At the HSE06 level, tetragonal SnAuRbPo3 [P4cc, tetragonal] shows a calculated Eg of 1.00 eV.
At the PBEsol level, cubic Ni13Co8Sc2B6 [Fm-3m, cubic] shows a volume per atom of 9.8 Å^3/atom.
According to r2SCAN, tetragonal ZnIr2OsV2 [P-4m2, tetragonal] has a volume per atom of 13.6 Å^3/atom.
According to PBE+D3(BJ), a sheet of MoReSe4 [Pmma] (1 layer) has a cleavage energy of 0.61 J m-2.